DFT results

At the r2SCAN+rVV10 and r2SCAN level, rhombohedral Bi₂GeTe₄ (space group R3̄m, #166) shows an effective LO phonon energy ħω_LO of 14 meV. According to DFT-r2SCAN, orthorhombic ordered Sn₀.₇₅Ge₀.₂₅O₂ (space group Immm, #71) has an effective LO phonon energy ħω_LO of 73 meV.